{"formula": "ordered Mg0.8Hg0.2S", "sg": "Cmc2_1", "xc": "HSE06", "calculated minimum vertical gap between the valence and conduction bands [eV]": 3.33, "calculated energy gap including spin-orbit interaction [eV]": 3.31, "ρ [g/cm³]": 3.26, "energy relative to competing phases [meV atom⁻¹]": 13}
{"formula": "SrCrMn2F8(100) surface", "sg": "Cmmm", "case": "10.5 Å slab", "xc": "r2SCAN+rVV10", "remark": "not the ground state", "CBM depth below vacuum [eV]": 3.15}
{"formula": "Sc2Mg3Ru", "sg": "P4/mmm", "xc": "r2SCAN", "K0 [GPa]": 60}
{"formula": "Ti11CuP8", "sg": "Pbam", "xc": "r2SCAN", "cell volume per atom [Å³ per atom]": 14.9}
{"formula": "double perovskite barium zinc tungstate", "case": "+3.6% (110) biaxial strain", "xc": "PET-OMAD-S (machine-learned potential)", "lowest zone-center optical phonon frequency (negative if imaginary) [cm^-1]": 51.30}
{"formula": "Ba3SrNb2O9", "sg": "P63/m", "xc": "r2SCAN", "largest phonon frequency in the Brillouin zone [cm^-1]": 807, "phonon band center [cm^-1]": 288, "Debye temp. (from avg. phonon frequency) [K]": 552, "width of the largest phonon bandgap [cm^-1]": 45, "zero-point energy [meV atom⁻¹]": 53.5, "constant-volume specific heat capacity at 298 K [kJ/(kg K)]": 0.371}
{"formula": "Sr5GeSi2", "sg": "I4/mcm", "xc": "r2SCAN", "Fermi-level DOS projected onto Sr 4d orbitals (per eV per Sr atom)": 0.21, "Fermi-level DOS projected onto Ge 4s orbitals (per eV per Ge atom)": 0.005, "Fermi-level DOS projected onto Ge 4p orbitals (per eV per Ge atom)": 0.080, "Fermi-level DOS projected onto Si 3p orbitals (per eV per Si atom)": 0.39}
{"formula": "Cu2Mg11S12", "sg": "P-3m1", "xc": "r2SCAN", "K0 [GPa]": 80}
{"formula": "CuBe2AlO4", "sg": "P-3m1", "xc": "r2SCAN", "ΔHf [eV/atom]": -2.63}
{"formula": "RhSbS(100) surface", "sg": "P2_13", "case": "terminated by SbS over Rh", "xc": "r2SCAN", "calculated band gap at the surface [eV]": 0.47}
{"formula": "CsBaVS4", "sg": "P2_1/m", "xc": "r2SCAN+rVV10", "electron density-of-states effective mass [m_0]": 4.8, "effective DOS Nc (T = 300 K) [cm^-3]": 2.6e+20, "gap to the next-higher conduction band [eV]": 0.00, "effective hole mass [m_0]": 1.5, "hole DOS effective mass [m_0]": 2.6, "Nv at room temperature [cm^-3]": 1.1e+20}
{"formula": "Sc2Cu2Sb", "sg": "P4/mbm", "xc": "r2SCAN", "cell volume per atom [Å³ per atom]": 18.1}
{"formula": "C10H6CuN6O8", "sg": "P-1", "xc": "r2SCAN+rVV10", "cell volume per atom [Å³ per atom]": 10.4}
{"formula": "SrIrF6", "sg": "R-3", "xc": "HSE06", "calculated minimum vertical gap between the valence and conduction bands [eV]": 2.20}
{"formula": "CaLa12In3", "sg": "P4/mmm", "xc": "r2SCAN", "net magnetization [μ_B/atom]": 0.01}
{"formula": "C18H22Br4Hg2S2", "sg": "P-1", "xc": "r2SCAN+rVV10", "Br 4p electron count per atom (filled states)": 5.6, "VBM-referenced center of mass of the occupied Br 4p partial DOS [eV]": -1.15}
{"formula": "Ce4Pt3Au", "sg": "Pmm2", "xc": "HSE06", "remark": "doubtful: it includes the strain energy of another functional's geometry", "ΔHf [eV/atom]": -1.45}
{"formula": "Fe3Pd2Pt4Ni3", "sg": "P2/m", "xc": "PBEsol", "ρ [g/cm³]": 14.11, "nearest-neighbor distance averaged over all atoms [Å]": 2.618, "lattice parameter a [Å]": 5.257, "b lattice parameter [Å]": 3.807, "c [Å]": 8.177, "angle β between the conventional lattice vectors a and c [deg]": 106.0}
{"formula": "BSe", "sg": "R-3m", "xc": "r2SCAN+rVV10", "electron density-of-states effective mass [m_0]": 1.4, "effective DOS Nc (T = 300 K) [cm^-3]": 4.3e+19, "gap to the next-higher conduction band [eV]": 0.67, "effective hole mass [m_0]": 0.55, "hole DOS effective mass [m_0]": 0.77, "Nv at room temperature [cm^-3]": 1.7e+19}
{"formula": "silver tetrathioarsenate", "sg": "Pmn2_1", "case": "copper on the arsenic site, site fraction 1/4", "xc": "PBEsol", "substitution energy E_sub [eV]": 1.48}
{"formula": "MnAuZn", "sg": "I4mm", "xc": "r2SCAN+SOC", "Au orbital magnetic moment (spin quantization axis along c) [Bohr magnetons]": 0.022, "Zn orbital magnetic moment (spin quantization axis along c) [Bohr magnetons]": -0.001, "orbital moment μL of Au for b-axis magnetisation [Bohr magnetons]": 0.038, "orbital moment μL of Zn for b-axis magnetisation [Bohr magnetons]": -0.002}
{"formula": "Fe6NiPt5", "sg": "Immm", "xc": "r2SCAN", "Fermi-level density of states [per eV per atom]": 0.62}
{"formula": "PdPTe", "sg": "Pbcn", "xc": "r2SCAN+rVV10", "calculated Eg^dir (with SOC) [eV]": 0.51}
{"formula": "ErCrTeO6", "sg": "P-31c", "xc": "r2SCAN+U", "rms displacement of Er along c at 298 K [Å]": 0.058, "square root of the mean-square displacement (MSD) of Er along an axis normal to c at 298 K [Å]": 0.067, "rms displacement of Cr along c at 298 K [Å]": 0.066, "square root of the mean-square displacement (MSD) of Cr along an axis normal to c at 298 K [Å]": 0.053, "rms displacement of Te along c at 298 K [Å]": 0.058, "square root of the mean-square displacement (MSD) of Te along an axis normal to c at 298 K [Å]": 0.050}
{"formula": "LiHg2InS4", "sg": "I-42m", "case": "light: 638, lifetime: 1, gap: HSE06, bands: semilocal", "xc": "a photovoltaic cell's simulation (drift-diffusion, with HSE06's gap and AMSET on r2SCAN's bands)", "power conversion efficiency under 638 nm laser illumination [%]": 48.7, "Voc under 638 nm laser irradiation [V]": 1.35, "short-circuit responsivity under a 638 nm laser [mA/W]": 441, "FF (laser, λ = 638 nm) [%]": 82}
{"formula": "MgHg6Se5Te2", "sg": "R3m", "case": "-0.8% (0001) biaxial strain", "xc": "PBEsol", "lowest zone-center optical phonon frequency (negative if imaginary) [cm^-1]": 13.37}
{"formula": "amorphous Ta0.73La0.27O2.23", "xc": "r2SCAN+rVV10", "remark": "a learned potential made the glass", "mass density [g/cm³]": 7.25}
{"formula": "Pb4Zr3TiO12", "sg": "P1", "case": "O vacancy, site 1a at 0.5 0.91 0.01", "xc": "DD-RSH-CAM", "remark": "further charges may be stable", "(2+/0) level relative to the valence band maximum [eV]": 3.21, "(2+/0) level's depth below the conduction band minimum [eV]": 1.24}
{"formula": "Li6AsO5I", "sg": "F-43m", "xc": "SevenNet-l3i5 (machine-learned potential)", "lowest zone-center optical phonon frequency (negative if imaginary) [cm^-1]": 101.3}
{"formula": "ordered Ga0.75Al0.25P", "sg": "I-42m", "case": "germanium on the gallium site (site 2 of 2), site fraction 1/15", "xc": "HSE06", "remark": "doubtful: it includes the strain energy of another functional's geometry", "substitution energy E_sub [eV]": 2.16}
{"formula": "TiNbZn", "sg": "Fmm2", "xc": "r2SCAN", "average QTAIM atomic volume of Ti [Å3]": 12.7, "average QTAIM atomic volume of Nb [Å3]": 19.1, "average QTAIM atomic volume of Zn [Å3]": 17.5}
{"formula": "calcium magnesium orthosilicate olivine", "xc": "optB86b-vdW", "K0 [GPa]": 107, "experimental value": "bulk modulus 113 GPa (olivine, single crystal, 300 K, isothermal, K' fixed at 4, natural sample with minor Fe, high-pressure X-ray diffraction)"}